Electrons in NaC3H2O3N3·H2O (P-1) was studied in r2SCAN+SOC (remark: The electrons are so heavy that they may hop rather than move in bands, which the calculation assumes), where its maximum power factor per unit relaxation time (PF/τ) at 300 K equals 4.9 ×10¹⁰ W/(m K² s), its maximum power factor per unit relaxation time (PF/τ) at 600 K equals 6.0 ×10¹⁰ W/(m K² s) and its maximum power factor per unit relaxation time (PF/τ) at 900 K equals 6.7 ×10¹⁰ W/(m K² s). Holes in YAgSi (P-62m) was studied in HSE06+SOC, where its maximum power factor per unit relaxation time (PF/τ) at 300 K equals 7.4 ×10¹⁰ W/(m K² s), its maximum power factor per unit relaxation time (PF/τ) at 600 K equals 15 ×10¹⁰ W/(m K² s) and its maximum power factor per unit relaxation time (PF/τ) at 900 K equals 21 ×10¹⁰ W/(m K² s). Within r2SCAN+SOC, free holes in PdSe (palladium selenide) (No. 84) (remark: The undoped crystal's own electrons and holes change the coefficient by 10 μV/K or more up to 10²⁰ per cm³ at 300 K, up to 10²¹ at 600 K and up to 10²¹ at 900 K, and the second set's often at heavier doping and lower temperature too. Those values, of which some even have their sign reversed, hang on the overlap, and on giving electrons and holes the same relaxation time. r2SCAN can close a real gap. HSE06 gives these bands a gap of 0.29 eV) is found to have a maximum power factor per unit relaxation time (PF/τ) at 300 K of 10 ×10¹⁰ W/(m K² s), a maximum power factor per unit relaxation time (PF/τ) at 600 K of 17 ×10¹⁰ W/(m K² s) and a maximum power factor per unit relaxation time (PF/τ) at 900 K of 12 ×10¹⁰ W/(m K² s). Within r2SCAN+SOC, electrons in wurtzite CdTe (P63mc) is found to have a maximum power factor per unit relaxation time (PF/τ) at 300 K of 1.2 ×10¹⁰ W/(m K² s), a maximum power factor per unit relaxation time (PF/τ) at 600 K of 3.2 ×10¹⁰ W/(m K² s) and a maximum power factor per unit relaxation time (PF/τ) at 900 K of 5.9 ×10¹⁰ W/(m K² s). Within HSE06+SOC, electrons as charge carriers in CsCu₂ICl₂ (No. 11) is found to have a maximum power factor per unit relaxation time (PF/τ) at 300 K of 2.5 ×10¹⁰ W/(m K² s), a maximum power factor per unit relaxation time (PF/τ) at 600 K of 6.7 ×10¹⁰ W/(m K² s) and a maximum power factor per unit relaxation time (PF/τ) at 900 K of 11 ×10¹⁰ W/(m K² s). Within r2SCAN+SOC, electrons in LaAsTe (Pnma) (remark: The undoped crystal's own electrons and holes change the coefficient by 10 μV/K or more up to 10¹⁸ per cm³ at 300 K, up to 10¹⁹ at 600 K and up to 10²⁰ at 900 K, and the second set's often at heavier doping and lower temperature too. Those values hang on the gap, and on giving electrons and holes the same relaxation time. r2SCAN usually makes a gap too narrow. HSE06 gives these bands a gap of 0.39 eV) is found to have a maximum power factor per unit relaxation time (PF/τ) at 300 K of 5.5 ×10¹⁰ W/(m K² s), a maximum power factor per unit relaxation time (PF/τ) at 600 K of 15 ×10¹⁰ W/(m K² s) and a maximum power factor per unit relaxation time (PF/τ) at 900 K of 26 ×10¹⁰ W/(m K² s). Within HSE06+SOC, free holes in BiTeCl (No. 186) is found to have a maximum power factor per unit relaxation time (PF/τ) at 600 K of 9.0 ×10¹⁰ W/(m K² s) and a maximum power factor per unit relaxation time (PF/τ) at 900 K of 18 ×10¹⁰ W/(m K² s). Electrons as charge carriers in low cristobalite (SiO₂) was studied in r2SCAN+SOC, where its maximum power factor per unit relaxation time (PF/τ) at 300 K equals 3.1 ×10¹⁰ W/(m K² s), its maximum power factor per unit relaxation time (PF/τ) at 600 K equals 8.6 ×10¹⁰ W/(m K² s) and its maximum power factor per unit relaxation time (PF/τ) at 900 K equals 16 ×10¹⁰ W/(m K² s).